formula; space group; functional; remark; result
K3B5O10H2; C2; r2SCANh; -; magnetic moment 0.00 μB/formula unit
ScAs3S6; P21/c; r2SCAN+rVV10; -; net magnetic moment per f.u. 0.00 Bohr magnetons
Ir3Co3Mo4; P3m1; r2SCAN meta-GGA; another spin order may be lower; total spin moment 5.38 μB per formula unit
SnNa2Cl6; R-3; r2SCAN+rVV10; -; total spin moment 0.00 μB/formula unit
Be2CsF5; P31m; HSE06 hybrid DFT; -; total magnetic moment per formula unit 0.00 μB
Pd6MnTa; P4/mmm; r2SCAN meta-GGA; -; magnetic moment 0.00 μB/formula unit
Pt9V2Mg; P4/mmm; r2SCAN meta-GGA; -; total magnetic moment 0.00 μB per formula unit
RuZrSrBaO6; F-43m; GGA-PBEsol; another spin order may be lower; net magnetic moment 2.0 μB per formula unit
RbMnO2; Cmcm; r2SCAN+U+rVV10; -; total spin moment 0.00 μB/formula unit
Fe15RuPt40; P1; r2SCAN meta-GGA; -; net magnetic moment per f.u. 66.73 Bohr magnetons
Mn2NbTi; P4/mmm; rev-vdW-DF2; -; magnetic moment 0.36 μB/formula unit
HfZr2Se6; P-3m1; HSE06+D3; -; total spin moment 0.00 μB/formula unit
WMn2F7; P-1; r2SCAN+U; -; magnetic moment per formula unit 0.00 μB
SnGd4Se3; I4/mmm; r2SCAN+rVV10; -; net moment 0.00 μB/formula unit
V2FePt6; P-62m; GGA-PBEsol; not the ground state; net moment per formula unit 2.65 μB
FeCrAs2; P-3m1; r2SCAN meta-GGA; another spin order may be lower; net magnetic moment 4.71 μB per formula unit